Calculated properties

When the strontium lanthanum silicide SrLaSi3 [#63] is calculated with r²SCAN, the unit-cell volume is 476.8 Å³ and the number of atoms in the cell is 20.